With r2SCAN, we obtain for Pd2Ag2Al (space group I4/mmm) an EFG V_zz (Pd) of 2.02 ×10²¹ V/m², a η of the EFG at Pd of 0.00, an abs(C_Q) for Pd of 32.2 MHz, a max. NQR freq. (Pd) of 9.67 MHz, an EFG V_zz (Ag) of -0.71 ×10²¹ V/m² and a η of the EFG at Ag of 0.00. Calculations on K3NaCe2S6 (space group C2/m) with r2SCAN+rVV10 yield an EFG V_zz (Na) of 0.39 ×10²¹ V/m², a η of the EFG at Na of 0.24, an abs(C_Q) for Na of 0.986 MHz, a max. NQR freq. (Na) of 0.498 MHz, an EFG V_zz (Ce) of 4.87 ×10²¹ V/m² and a η of the EFG at Ce of 0.11. With r2SCAN, we obtain for YTi6Ge4 (space group R-3m) an EFG V_zz (Y) of -6.15 ×10²¹ V/m², a η of the EFG at Y of 0.00, an EFG V_zz (Ti) of -3.53 ×10²¹ V/m², a η of the EFG at Ti of 0.32, an abs(C_Q) for Ti of 21.1 MHz and a max. NQR freq. (Ti) of 4.47 MHz. With r2SCAN, we obtain for CuAu8Sn2 (space group Immm) an EFG V_zz (Cu) of -0.84 ×10²¹ V/m², a η of the EFG at Cu of 0.29, an abs(C_Q) for Cu of 4.49 MHz, a max. NQR freq. (Cu) of 2.28 MHz, an EFG V_zz (Sn) of 6.45 ×10²¹ V/m² and a η of the EFG at Sn of 0.43. With r2SCAN, we obtain for Mg8Ni2Ir (space group C2/m) an EFG V_zz (Ni) of 0.69 ×10²¹ V/m², an abs(C_Q) for Ni of 2.72 MHz and a max. NQR freq. (Ni) of 1.36 MHz. Calculations on Ni2VSe4 (space group P-42m) with r2SCAN+rVV10 yield an EFG V_zz (Ni) of 4.17 ×10²¹ V/m², a η of the EFG at Ni of 0.02, an abs(C_Q) for Ni of 16.3 MHz, a max. NQR freq. (Ni) of 8.16 MHz, an EFG V_zz (V) of 1.30 ×10²¹ V/m² and a η of the EFG at V of 0.00. With r2SCAN, we obtain for Sc3GaO6 (space group Cmc21) an EFG V_zz (Ga) of -6.06 ×10²¹ V/m², a η of the EFG at Ga of 0.24, an abs(C_Q) for Ga of 25.0 MHz and a max. NQR freq. (Ga) of 12.6 MHz. Calculations on Ag6NiCl12 (space group R-3) with r2SCAN+U+rVV10 yield an EFG V_zz (Ag) of -5.09 ×10²¹ V/m², a η of the EFG at Ag of 0.29, an EFG V_zz (Ni) of 0.20 ×10²¹ V/m², a η of the EFG at Ni of 0.00, an abs(C_Q) for Ni of 0.792 MHz and a max. NQR freq. (Ni) of 0.396 MHz. With r2SCAN, we obtain for MgHfZnGa (space group Pmmm) an EFG V_zz (Mg) of 1.59 ×10²¹ V/m², a η of the EFG at Mg of 0.25, an abs(C_Q) for Mg of 7.64 MHz, a max. NQR freq. (Mg) of 2.26 MHz, an EFG V_zz (Hf) of -7.08 ×10²¹ V/m² and a η of the EFG at Hf of 0.44. Calculations on PbTcO4Cl (space group Pmn21) with r2SCAN yield an EFG V_zz (Cl) of -3.88 ×10²¹ V/m², a η of the EFG at Cl of 0.87, an abs(C_Q) for Cl of 7.67 MHz and a max. NQR freq. (Cl) of 4.29 MHz.